Computed values

According to EAM (force field), CoNiCuAl2 (space group P3m1) (+3% shear strain between [0001] and [1-100]) (remark: without LO-TO splitting) has an ω_max(Γ) of 333 cm-1.